Computed values

Task: estimate the r2SCAN result for GdFeB4 (Pbam) (remark: the magnetic order is undecided).
Answer: net moment per formula unit 5.5 μB

Q: What does r2SCAN give for Li3Ru (Cmcm) (remark: the magnetic order is undecided)?
A: The net moment per formula unit is 1.4 μB.

Q: What does r2SCAN+rVV10 give for Sr2CdBr6 (P-3)?
A: The net moment per formula unit is 0.00 μB.

Task: estimate the r2SCAN result for HfTa2B2 (P4/mbm).
Answer: net moment per formula unit 0.00 μB

Q: What does r2SCAN give for Co10AlB3 (Fm-3m)?
A: The net moment per formula unit is 12.61 μB.

Task: estimate the r2SCAN result for Re2FeGe5 (P-4n2).
Answer: net moment per formula unit 0.00 μB

Q: What does r2SCAN give for D019 Co3Pt?
A: The net moment per formula unit is 6.03 μB.

Q: What does r2SCAN+D3 give for α-ZrNBr?
A: The net moment per formula unit is 0.00 μB.

Q: What does r2SCAN give for MnPtNi2 (R-3m) (remark: not the ground state)?
A: The net moment per formula unit is 5.27 μB.

Q: What does r2SCAN give for Sc3GeN (Pm-3m)?
A: The net moment per formula unit is 0.00 μB.

Task: estimate the HSE06 result for Mg32C15Sb (Im-3m).
Answer: net moment per formula unit 0.00 μB

Task: estimate the r2SCAN result for Fe3NiRhIr3 (R3m).
Answer: net moment per formula unit 2.36 μB

Q: What does r2SCAN give for PdTaBO6 (C2/c)?
A: The net moment per formula unit is 0.00 μB.

Q: What does vdW-DF3-opt2 give for Fe2SiO4 (Pnma) (remark: in its own antiferromagnetic order)?
A: The net moment per formula unit is 0.00 μB.

Q: What does r2SCAN give for Co2S3 (R-3)?
A: The net moment per formula unit is 1.16 μB.

Task: estimate the r2SCAN result for NaCrVO6 (P3).
Answer: net moment per formula unit 0.00 μB

Task: estimate the r2SCAN result for Rb2GeTeO6 (Imma).
Answer: net moment per formula unit 0.00 μB

Task: estimate the r2SCAN result for Mn2NbSi (Fm-3m).
Answer: net moment per formula unit 1.0 μB

Task: estimate the HSE06 result for Fe5PtPd4 (P4/mmm) (remark: another spin order may be lower).
Answer: net moment per formula unit 18.14 μB

Q: What does r2SCAN give for SmRuGe (P4/nmm) (remark: other calculations of this phase find no net moment)?
A: The net moment per formula unit is 6.00 μB.

Task: estimate the LDA result for CoFe (Pm-3m).
Answer: net moment per formula unit 4.29 μB

Q: What does r2SCAN+U+rVV10 give for MgMoF6 (C2/m)?
A: The net moment per formula unit is 0.00 μB.

Task: estimate the r2SCAN+U+rVV10 result for TlCoCrCl6 (C2).
Answer: net moment per formula unit 0.00 μB

Q: What does HSE06 give for Hf3SnO8 (P1)?
A: The net moment per formula unit is 0.00 μB.

Q: What does r2SCAN+rVV10 give for InGaS2 (Cm)?
A: The net moment per formula unit is 0.00 μB.

Q: What does r2SCAN give for CaPtAl (Pnma)?
A: The net moment per formula unit is 0.00 μB.

Q: What does r2SCAN give for normal spinel MnGa2O4 (remark: not the ground state)?
A: The net moment per formula unit is 5.00 μB.

Task: estimate the r2SCAN+rVV10 result for Cs2ScInF6 (Fm-3m).
Answer: net moment per formula unit 0.00 μB

Q: What does r2SCAN give for double perovskite Ba2NiMoO6?
A: The net moment per formula unit is 0.00 μB.

Task: estimate the r2SCAN result for Hf2CoRhSb2 (I-42d).
Answer: net moment per formula unit 0.00 μB

Q: What does r2SCAN give for Sc3Pt2 (P-3m1)?
A: The net moment per formula unit is 0.00 μB.

Q: What does r2SCAN give for Mn2VGa (P4/mmm)?
A: The net moment per formula unit is 4.02 μB.